| Formula | Space group | Theory | Compression modulus [GPa] | expt. |
|---|---|---|---|---|
| Tl2HfTe3 | P21/m | r2SCAN | 24 | - |
| Ta3C2 | No. 166 | r2SCAN | 292 | - |
| Zr2O3Te | Pca21 | r2SCAN+rVV10 | 73 | - |
| BaSr2Al9 | No. 166 | r2SCAN | 55 | - |
| Tl5Se2Br | I4/mcm | r2SCAN+rVV10 | 28 | - |
| cobalt(II) oxide | No. 166 | r2SCAN+U | 194 | CoO (Fm-3m): bulk modulus = 190.5 GPa (isothermal, XRD compression) |
| LiMnVO4 | Cmcm | r2SCAN+U | 100 | - |
| Ni4IrCu | No. 12 | r2SCAN | 227 | - |
| La5P4Se | No. 71 | r2SCAN+rVV10 | 78 | - |
| Ca5NbN5 | No. 8 | r2SCAN | 93 | - |
| Be2GeO4 | No. 82 | r2SCAN | 148 | - |
| Sc3Ni6Ge2 | No. 229 | r2SCAN | 138 | - |
| Hf4Zr3N8 | No. 12 | r2SCAN | 243 | - |
| Sr2Ni2Zn | P-3m1 | r2SCAN+rVV10 | 36 | - |
| Sr3Zn4Si4 | No. 71 | r2SCAN | 62 | - |
| Ba4H4IBr3 | No. 107 | PBEsol | 32 | - |